Simulation summary

Fe$_{2}$Pd$_{2}$Ni$_{3}$ [C2/m]
functional: PBEsol
conventional cell volume (14 atoms): 167.9 Å³

LiMnFeO4 [Pmn21]
functional: r2SCAN+U
cell volume: 136.6 Å³
number of formula units Z: 2

delafossite ScCuO$_{2}$ [R$\bar{3}$m]
functional: TPSS
unit cell volume (hexagonal axes, Z = 3): 155.8 Å³

AuAlS$_{2}$ [R3m]
functional: PBEsol
volume of the conventional unit cell (hexagonal axes, 12 atoms): 258.4 Å³

CoVI6 [C2/m]
functional: r2SCAN+U+rVV10
volume of the conventional unit cell (16 atoms): 545.9 Å³

HfMoZn$_{4}$ [F$\bar{4}$3m]
functional: rMS-RPBEl
cell volume: 354.3 Å³
number of atoms in the cell: 24

ZrNi$_{8}$ [I4/mmm]
functional: r²SCAN
unit-cell volume (18 atoms): 208.1 Å³

ZrSiO$_{4}$ [I4$_{1}$/amd]
functional: LDA
cell volume V (24 atoms): 255.3 Å³